Simulation summary

| Crystal | Symmetry | System | Theory | Remark | Result |
|---|---|---|---|---|---|
| Y3BiO7 | Cmcm | at 300 K | r2SCAN | - | phonon thermal conductivity in the a direction inside one 100 nm grain 2.0 W/m·K; κ$_{L}$ along b in a single 100 nm grain 1.7 W/m·K; lattice thermal conductivity along the c axis within a single 100 nm grain 2.4 W/m·K |
| (1 0 1)-oriented tetragonal intermetallic MgMnPd$_{6}$ surface | I4mm, No. 107 | terminated by Pd over Pd, Pd and Mg | r2SCAN | - | work function Φ 4.7 eV |
| GaGeAsS | P3m1 | - | r2SCAN | signs depend on the cell's orientation | SHG coefficient d$_{22}$ 14.0 pm/V; SHG coefficient d$_{31}$ 11.1 pm/V; SHG coefficient d$_{33}$ 9.53 pm/V |
| Tl2UCl5F | Cm | - | r2SCAN+rVV10 | - | spin splitting between the valence band edges 2.08 eV; opposite-spin conduction band edge above the CBM 0.65 eV |
| GdMnSi | P4/nmm | +1% biaxial strain in the (100) plane | PBEsol+DMFT | - | maximum long-time d-shell magnetic moment in the paramagnetic phase 1.953 μB; instantaneous d-shell moment (maximum over sites) 2.629 μB |
| orthorhombic intermetallic Mn$_{2}$Co$_{3}$Al | Cmmm, No. 65 | - | r2SCAN | - | minimum Mn–Co interatomic distance 2.44 Å; minimum Co–Al interatomic distance 2.45 Å |
| CaZnAs | C2/m | (110) surface, 11.6 Å film | HSE06 | - | computed electronic band gap 0.5 eV |
| tetragonal cobalt manganese chromium oxide (CoMnCrO$_{4}$) | P4$_{1}$22, No. 91 | 300 K | r2SCAN+U | - | Λ$_{median}$ of heat-carrying phonons 130 nm; median group velocity of heat-carrying phonons 3.8 km/s; median lifetime of the phonons responsible for heat conduction 31 ps |
| cubic intermetallic TiWMnFe | F$\bar{4}$3m, No. 216 | - | r2SCAN + SOC | - | magnetocrystalline anisotropy coefficient 2.11 MJ/m³; magneto-crystalline anisotropy energy E$_{MCA}$ 0.69 meV per magnetic atom |
| Co2PdGe2 | P4/mbm | - | r2SCAN | - | free-carrier plasma energy without interband screening 3.43 eV; minimum unscreened plasma energy over polarizations 3.02 eV; lowest bulk plasmon energy 14.55 eV; solar absorptivity of the opaque material 49 %; light transmittance τ$_{v}$ of a 10 nm layer 33 %; width of the photon-energy range with hyperbolic dispersion 0.00 eV |
| orthorhombic intermetallic Cu$_{5}$AuAl$_{2}$ | Pbam, No. 55 | - | r2SCAN | - | optical dielectric constant (real part, 633 nm) -7.6; Im(ε) at 633 nm 4.9 |
| non-crystalline AlO (atomic ratio Al:O = 40:60) | - | carbon interstitial, site average, E$_{F}$ − E$_{V}$ = 0, C reference: graphite | r2SCAN | the same calculation in HSE06 failed its lab check; a learned potential made the glass | E$_{f}$ (q = -3) 14.71 eV |
| Sr4Au3Bi | I4/mmm | - | r2SCAN | - | optical dielectric constant (real part, 633 nm) -5.6; Im(ε) at 633 nm 21 |
| RhNbO4 | P2/c | (001) surface, 12.8 Å film | PBEsol | - | surface EA 5.6 eV |
| rhombohedral lead cadmium selenide (Pb$_{3}$CdSe$_{4}$) | R$\bar{3}$m, No. 166 | - | vdW-DF3-opt2 | - | calculated density 7.92 g/cm3; E$_{hull}$ (compound itself excluded from the hull) 24 meV per atom |
| monoclinic cobalt nickel silicide (Co$_{3}$Ni$_{2}$Si$_{5}$) | C2/m, No. 12 | - | PBEsol | - | ΔE$_{f}$ -0.5 eV per atom |